Calculated properties

[PBEsol+U] cubic GaY3C in Pm-3m: unit-cell volume (Z = 1) = 111.0 Å³
[r2SCAN] KTaSe3 in P21: unit-cell volume = 570.0 Å³, number of atoms in the cell = 20